Calculated properties

| Crystal | Space group | Theory | Result |
|---|---|---|---|
| B2 CoAl | Pm-3m | AM05 | volume of the unit cell (Z = 1) 22.40 Å³; volume per atom 11.20 Å³ |
| NdRu2P2 | I4/mmm | r2SCAN meta-GGA | cell volume 168.9 Å³; number of formula units Z 2 |
| B2 AuY | Pm-3m | r2SCAN meta-GGA | volume of the conventional unit cell 46.18 Å³; number of atoms in the cell 2 |
| Ca-Ru compound Ca2Ru | Fm-3m | DFT (PBEsol) | volume of the unit cell (12 atoms) 310.4 Å³ |